DFT results

r2SCAN run on barium scandium oxide Ba3Sc4O9 (R-3, no. 148) finished: specific heat c at T = 300 K = 0.455 kJ/(kg K)
r2SCAN run on indium iridium oxide In6IrO12 (R-3, no. 148) finished: specific heat c at T = 300 K = 0.351 kJ/(kg K)
r2SCAN run on gadolinium zirconium oxide Gd2ZrO5 (Cmcm, no. 63) finished: specific heat c at T = 300 K = 0.334 kJ/(kg K)
r2SCAN run on CaCuP (P63/mmc) finished: specific heat c at T = 300 K = 0.523 kJ/(kg K)
r2SCAN+U run on Ba2CrNbO6 (P63/mmc) finished: specific heat c at T = 300 K = 0.394 kJ/(kg K)
r2SCAN+rVV10 run on ordered WSe1.5S0.5 (P-6m2, no. 187) finished: specific heat c at T = 300 K = 0.214 kJ/(kg K)
r2SCAN run on rock-salt MgSe (Fm-3m) finished: specific heat c at T = 300 K = 0.469 kJ/(kg K)
r2SCAN run on zircon-type ScVO4 (I41/amd) finished: specific heat c at T = 300 K = 0.692 kJ/(kg K)